Computed values

DFT (r2SCAN) predicts that GdNbSiN4 (space group Cc) has a cell volume (Z = 4) of 409.9 Å³ and a volume per atom of 14.64 Å³.
DFT (r2SCAN) gives VMnFeGe (space group F-43m) a cell volume of 182.7 Å³ and a number of formula units Z of 4.
r²SCAN+rVV10 predicts that Ag2CdSnTe4 (space group I-4) has a cell volume of 533.1 Å³ and a number of formula units Z of 2.
DFT (r2SCAN) gives Rb2Se5 (space group C2/m) a cell volume (Z = 2) of 443.3 Å³.
vdW-DF2 gives AlInN2 (space group Pmn21) a cell volume of 111.9 Å³ and a number of formula units Z of 2.
PET-OMat-S (machine-learned potential) predicts that Ba2SrSb2 (space group P-3m1) has a cell volume (5 atoms) of 218.3 Å³.
DFT (r2SCAN) predicts that Sc12Co2OsSi2Sb (space group Immm) has a cell volume (36 atoms) of 729.7 Å³.
MACE-MPA-0 (machine-learned potential) predicts that MgZnAl4S8 (space group F-43m) has a cell volume of 1050 Å³, a number of formula units Z of 4 and a volume per atom of 18.74 Å³.
DFT (PBEsol) predicts that Sr2ZrHfO6 (space group Fm-3m) has a cell volume of 558.6 Å³ and a number of atoms in the cell of 40.
DFT (PBEsol) predicts that baddeleyite-type TiO2 has a cell volume of 114.7 Å³, a number of formula units Z of 4 and a volume per atom of 9.560 Å³.
DFT (r2SCAN) predicts that Al4PAs3 (space group Pmm2) has a cell volume (8 atoms) of 177.9 Å³.
DFT (PBEsol) predicts that Zr2TiN2 (space group C2/m) has a cell volume of 264.3 Å³ and a number of atoms in the cell of 20.
DFT (r2SCAN) predicts that Zr3GeC (space group Cmcm) has a cell volume of 350.4 Å³ and a number of atoms in the cell of 20.
DFT (r2SCAN) predicts that HfMoN2 (space group P312) has a cell volume of 130.9 Å³ and a number of atoms in the cell of 12.
revTPSS gives monazite-(Nd) (NdPO4) a cell volume (24 atoms) of 294.7 Å³.
hybrid DFT (HSE06) gives Fr3CsBr4I4 (space group Amm2) a cell volume of 1348 Å³, a number of atoms in the cell of 24 and a volume per atom of 56.16 Å³.
MACE-MPA-0 (machine-learned potential) predicts that RhCoHgAl (space group F-43m) has a cell volume of 238.8 Å³ and a number of atoms in the cell of 16.
r²SCAN+SOC predicts that C7Si (space group R3m) has a cell volume (hexagonal axes, 24 atoms) of 163.3 Å³.
DFT (r2SCAN) gives CaHf(AsO4)2 (space group I-4m2) a cell volume (Z = 2) of 293.8 Å³.
DFT (PBE) gives HfTi5N6 (space group P-6m2) a cell volume of 120.0 Å³, a number of atoms in the cell of 12 and a volume per atom of 9.998 Å³.
MACE-MPA-0 (machine-learned potential) predicts that WMoO6 (space group R3m) has a cell volume (hexagonal axes) of 351.6 Å³ and a number of formula units Z of 3.
r²SCAN+rVV10 gives Lu2MnO2I4 (space group P-4m2) a cell volume of 241.7 Å³, a number of atoms in the cell of 9 and a volume per atom of 26.85 Å³.
DFT (PBE) gives YbCu4In (space group F-43m) a cell volume (Z = 4) of 381.1 Å³ and a volume per atom of 15.88 Å³.
r²SCAN+rVV10 gives MgZn5CdTe7 (space group Cm) a cell volume (Z = 2) of 831.2 Å³.
WC gives BaCaMg (space group I4mm) (remark: doubtful: it relaxed to a cell whose proportions differ from the given one's by over 8%) a cell volume of 228.7 Å³, a number of atoms in the cell of 6 and a volume per atom of 38.12 Å³.
PBE+U predicts that VOF (space group Pmn21) has a cell volume (6 atoms) of 68.40 Å³.
DFT (r2SCAN) predicts that Nb8NiBeSi2 (space group P422) has a cell volume (12 atoms) of 189.5 Å³.
r²SCAN+rVV10 gives KYBe4N4 (space group P4/nbm) a cell volume of 232.0 Å³, a number of atoms in the cell of 20 and a volume per atom of 11.60 Å³.
DFT (PBEsol) gives MnGaGe (space group Fmmm) a cell volume of 345.8 Å³ and a number of atoms in the cell of 24.
PET-OMat-S (machine-learned potential) gives Ba2Ir2CoRhB4 (space group C222) a cell volume (Z = 2) of 348.7 Å³.
DFT (r2SCAN) predicts that MgHf5N6 (space group C2/m) has a cell volume of 272.6 Å³, a number of formula units Z of 2 and a volume per atom of 11.36 Å³.
DFT (PBEsol) gives LaAuZnAs2 (space group P3m1) a cell volume (Z = 1) of 109.8 Å³.